First-principles data

* Ag2ZnSnS4 in #121, substitutional Ni impurity at the Sn site (Ni_Sn): r²SCAN with HSE06 band edges zero-phonon line (ZPL) for hole capture at q = -1 0.68 eV, lattice reorganization energy λ (h⁺ capture, initial q = -1) 0.10 eV, PL band maximum ħω_max for radiative capture of a VBM hole in charge state -1 0.58 eV, emission linewidth at 300 K for hole capture by the -1 charge state 0.17 eV
* β-GeSe2 in P21/c, As on Ge's site, site 4e at 0.16 0.5 0.3: HSE zero-phonon energy for electron capture at a centre of charge +1 1.33 eV, dFC (electron capture, initial charge state +1) 0.61 eV, average phonon energy for electron capture in charge state +1 23 meV, lower-bound estimate of the Huang–Rhys parameter S for electron trapping in charge state +1 26.2, classical electron capture barrier ΔEb (initial charge +1) 0.21 eV, emission peak energy for radiative electron capture in charge state +1 0.72 eV
* InAsS3 in #36, In vacancy defect (Vac_In): r²SCAN+rVV10 with HSE06 band edges (remark: further charges may be stable) zero-phonon energy for electron capture at a centre of charge +2 1.00 eV, dFC (electron capture, initial charge state +2) 0.29 eV, average phonon energy for electron capture in charge state +2 34 meV, lower-bound estimate of the Huang–Rhys parameter S for electron trapping in charge state +2 8.5, classical electron capture barrier ΔEb (initial charge +2) 0.44 eV, emission peak energy for radiative electron capture in charge state +2 0.71 eV
* CdGeN2 in I-42d, N on Ge's site: r²SCAN with HSE06 band edges zero-phonon line (ZPL) for hole capture at q = 0 1.73 eV, lattice reorganization energy λ (h⁺ capture, initial q = 0) 0.29 eV, average phonon energy for hole capture in charge state 0 80 meV, classical activation barrier to radiationless hole capture at a centre of charge 0 1.79 eV, PL band maximum ħω_max for radiative capture of a VBM hole in charge state 0 1.44 eV, emission linewidth at 300 K for hole capture by the 0 charge state 0.37 eV
* Ag2Al2Te3Se in #5, substitutional F impurity at the Se site (F_Se): r²SCAN+rVV10 with HSE06 band edges zero-phonon line (ZPL) for hole capture at q = 0 1.47 eV, lattice reorganization energy λ (h⁺ capture, initial q = 0) 1.10 eV, average phonon energy for hole capture in charge state 0 15 meV, classical activation barrier to radiationless hole capture at a centre of charge 0 0.03 eV
* Sr3GeO5 in #130, Ge self-interstitial (Ge_i): r²SCAN with HSE06 band edges (remark: further charges may be stable) zero-phonon line (ZPL) for hole capture at q = 0 2.68 eV, lattice reorganization energy λ (h⁺ capture, initial q = 0) 1.51 eV, average phonon energy for hole capture in charge state 0 39 meV, PL band maximum ħω_max for radiative capture of a VBM hole in charge state 0 1.17 eV, emission linewidth at 300 K for hole capture by the 0 charge state 0.72 eV
* fibrous red phosphorus (P), substitutional S impurity (S_P), site multiplicity 2, Wyckoff letter i, coordinates 0.29, 0.37, 0.33: r²SCAN+rVV10 with HSE06 band edges zero-phonon energy for electron capture at a centre of charge +1 1.56 eV, dFC (electron capture, initial charge state +1) 0.88 eV, average phonon energy for electron capture in charge state +1 17 meV, lower-bound estimate of the Huang–Rhys parameter S for electron trapping in charge state +1 53.3, classical electron capture barrier ΔEb (initial charge +1) 0.13 eV, emission peak energy for radiative electron capture in charge state +1 0.68 eV
* Ba3Nb2O2(PO4)4 in #2, O vacancy defect (Vac_O), site multiplicity 2, Wyckoff letter i, coordinates 0.05, 0.19, 0.22: r²SCAN with HSE06 band edges (remark: further charges may be stable) zero-phonon line (ZPL) for hole capture at q = +1 3.00 eV, lattice reorganization energy λ (h⁺ capture, initial q = +1) 1.26 eV, average phonon energy for hole capture in charge state +1 85 meV, classical activation barrier to radiationless hole capture at a centre of charge +1 0.60 eV, PL band maximum ħω_max for radiative capture of a VBM hole in charge state +1 1.73 eV, emission linewidth at 300 K for hole capture by the +1 charge state 0.80 eV